Computed values

Formula	Space group	Theory	Result
Au2Ag3	No. 71	r²SCAN	hull distance 0.0 meV per atom; atomization energy per atom 3.16 eV per atom; D(EF) 0.24 per eV per atom; Sommerfeld constant without mass enhancement 2.85 mJ/(mol K²); ρ_calc 13.74 g/cm3; E_form (SOC) -0.070 eV per atom
CoFe4Cr	No. 123	r²SCAN	hull distance 114 meV per atom; atomization energy per atom 4.46 eV per atom; D(EF) 0.67 per eV per atom; Sommerfeld constant without mass enhancement 9.54 mJ/(mol K²); ρ_calc 7.93 g/cm3
Cu3MgCr4O12	Im-3	r2SCAN+U	hull distance 109 meV per atom; D(EF) 0.51 per eV per atom; Sommerfeld constant without mass enhancement 24.2 mJ/(mol K²); ρ_calc 5.47 g/cm3
NiSc2Si2	No. 12	r²SCAN	hull distance 3 meV per atom; atomization energy per atom 5.30 eV per atom; D(EF) 0.42 per eV per atom; Sommerfeld constant without mass enhancement 4.95 mJ/(mol K²); ρ_calc 4.22 g/cm3